Crystal  Symmetry  Case  Functional  Remark  Result
MnP-type WP  Pnma  -  PET-OMAD  -  thermal pressure coefficient at 300 K from a machine-learning potential 2.94 MPa/K
BaSr2Ti3O9  P-3m1  -  DFT-PBEsol  -  mean high-frequency relative permittivity 6.505; long-wavelength index of refraction (isotropic average) 2.550; ne − no -0.004
Tl2Cd3Te4  Ibam  -  DFT-HSE06  -  theoretical minimum direct band gap 1.17 eV
NaB5C  No. 99  -  DFT-r2SCAN  without LO-TO splitting  highest-frequency Γ mode without LO–TO splitting 1359 cm⁻¹
sellaite (MgF2)  -  -  DFT-PBE  -  conduction-band effective mass 0.53 m_e
AgAl  P63/mmc  -  PET-OMAD-S (machine-learned potential)  without LO-TO splitting  highest-frequency Γ mode without LO–TO splitting 265 cm⁻¹
tungsten titanium carbide (WTiC)  No. 65  -  PET-MAD-S 1.6 (machine-learned potential)  -  lowest optical phonon frequency at Γ (imaginary shown as negative) -59.33 cm⁻¹
CuSiB6  No. 41  -  HSEsol  -  energy relative to competing phases 33 meV atom⁻¹
InSBr  Pmmn  -  r2SCAN+rVV10  -  net spin moment 0.00 μB per atom
LaZn3P3  R3m  -  r2SCAN+rVV10  -  D_calc 5.04 g/cm3; energy relative to competing phases 13 meV atom⁻¹; cohesive energy per atom 3.59 eV atom⁻¹
NaNO2  No. 44  +0.5% (010) biaxial strain  DFT-PBEsol  -  lowest optical phonon frequency at Γ (imaginary shown as negative) 127.8 cm⁻¹
ZnAl2SiP4  No. 26  -  r2SCAN+rVV10  -  formation energy from the elements -0.55 eV atom⁻¹
CoZnOTe  No. 160  -  DFT-r2SCAN  doubtful: it includes the strain energy of another functional's geometry  formation energy from the elements -0.55 eV atom⁻¹
Na8S3O  No. 221  -  DFT-PBE  -  Voigt–Reuss–Hill shear modulus 16.34 GPa; Hill-averaged Young's modulus 41.53 GPa; highest Γ-point phonon frequency of the simulation cell 263.5 cm⁻¹; Na2O–Na2S mixing energy (Fm-3m endmembers as reference) 44.95 meV atom⁻¹; Hill-averaged Poisson ratio 0.271; longitudinal sound speed in the polycrystalline material 5.197 km/s
rubidium titanium oxide (Rb2TiO3)  No. 63  -  DFT-r2SCAN  -  formation energy from the elements -2.62 eV atom⁻¹
Cr5SBr8  C2/m  -  DFT-r2SCAN  -  average volume per atom 26.9 Å3/atom